Simulation summary

DFT-HSE06 predicts that Sr2IrZnC (P4/mmm) (on the lattice of Sr2IrAuC) has a theoretical bandgap energy of 0.00 eV. PET-OMat-S (machine-learned potential) gives TiCuAl2 (P4mm) a lowest optical-branch frequency at the BZ center (negative for an imaginary mode) of 147.6 cm⁻¹. r2SCAN with HSE06 band edges gives the O_{P} defect in MgSiAsP (Cc) (in the growth that favours it most) an E_form at the VBM (q = +1) of 1.20 eV, an E_form at the VBM (q = 0) of 2.24 eV and an E_form at the VBM (q = -1) of 3.62 eV. DFT-r2SCAN predicts that Mg5Zn4Al4 (I4/m) has a position of the reflectivity dip of 620 nm and a reflectance at the dip minimum of 79 %. DFT-r2SCAN predicts that a (11-20)-oriented Hf6SnC surface (R-3) (8.5 Å film) has an electronic density of states near the Fermi level (within about 0.2 eV) of 0.846 states/eV per atom. DFT-r2SCAN predicts that a (103)-oriented Ca2Co6P5 surface (I4/mmm) (terminated by a half layer of Co over a half layer of P, P, a half layer of Co and P) has a mean tensile surface stress (τ11 + τ22)/2 of 0.5 N/m. DFT-HSE06 predicts that C9H7N5 (P-1) has a theoretical minimum direct band gap of 4.66 eV and a theoretical Eg^SOC of 4.65 eV. r2SCAN+rVV10 predicts that ordered Zr0.5Ti0.5S2 (P2/m) has an energy above the convex hull of 23 meV/atom, an E_coh of 5.50 eV atom⁻¹ and a ρ_calc of 3.51 g/cm^3. HSEsol gives Ti2SnN (P63/mmc) an electronic density of states near the Fermi level (within about 0.4 eV) of 0.470 states/eV per atom. DFT-r2SCAN predicts that Au7P10I (P-31m) has a root-mean-square displacement of gold along the c axis at 298 K of 0.096 angstrom, a √⟨u_⊥c²⟩ of Au at 298 K of 0.121 angstrom, a root-mean-square displacement of phosphorus along the c axis at 298 K of 0.078 angstrom, a √⟨u_⊥c²⟩ of P at 298 K of 0.079 angstrom, a root-mean-square displacement of iodine along the c axis at 298 K of 0.095 angstrom and a √⟨u_⊥c²⟩ of I at 298 K of 0.177 angstrom. r2SCAN+rVV10 gives AuNp2I8 (P-1) a density of states at the Fermi level with spin-orbit coupling of 0.21 per eV per atom. rVV10 gives rhenium nitride tetrachloride (I4) a theoretical bandgap energy of 0.88 eV.